Calculated properties

At the a relaxation time of 10 fs in r2SCAN with spin-orbit coupling level, SSeSn [P2_1/m] (temperature: 600, doping: 20) shows a peak power factor with electrons at 600 K for 10 fs of 44.5 μW/(cm K²) and a peak power factor with holes at 600 K for 10 fs of 14.4 μW/(cm K²).